DFT results

According to r²SCAN+rVV10, I4/mcm Nb5Si3(100) on C2/m Y2Si2O7(110) has a shortest interatomic distance across the interface of 2.08 angstrom and a dipole potential step across the interface of 0.75 eV.
At the r²SCAN+rVV10 level, TiSe$_2$(0001) deposited on Pt$_2$Ge$_3$(100) shows a shortest interatomic distance across the interface of 2.61 angstrom and a contact potential difference of 0.744 eV.
At the r²SCAN+rVV10 level, Pd$_2$Si(10-10) deposited on Ca(111) shows a shortest interatomic distance across the interface of 2.74 angstrom and a contact potential difference of 1.58 eV.
At the r²SCAN+rVV10 level, SrAs(10-10) deposited on CaTa$_4$O$_{11}$(10-12) shows a shortest interatomic distance across the interface of 2.36 angstrom.